Simulation summary

According to r²SCAN, rocksalt PaP has a cell volume (8 atoms) of 177.2 Å³.

At the PET-OMat-S (machine-learned potential) level, MoNi$_{3}$Zn$_{2}$ in P4/mmm shows a unit cell volume of 74.37 Å³, a number of formula units Z of 1 and a volume per atom of 12.39 Å³.

At the GGA-PBE level, Sc2GaN3 in I4/mmm shows a cell volume (12 atoms) of 132.8 Å³.

At the GGA-PBE level, BaHf$_{3}$O$_{6}$ in P4/mmm shows a unit cell volume of 140.5 Å³, a number of atoms in the cell of 10 and a volume per atom of 14.05 Å³.

According to GGA-PBEsol, Nb$_{4}$Mo$_{2}$Si$_{3}$Ge in Cm has a unit cell volume of 611.9 Å³, a number of formula units Z of 4 and a volume per atom of 15.30 Å³.

According to GGA-PBEsol, Cu$_{8}$In$_{6}$Sn$_{6}$BiSb$_{3}$ in Pm has a cell volume V (24 atoms) of 520.3 Å³ and a volume per atom of 21.68 Å³.

At the r²SCAN level, YTa2Os3 in P4/mmm shows a unit cell volume (Z = 2) of 208.1 Å³.

At the GFN1-xTB (tight binding) level, open-framework Si (Si24) in Cmcm shows a unit cell volume of 569.5 Å³, a number of atoms in the cell of 24 and a volume per atom of 23.73 Å³.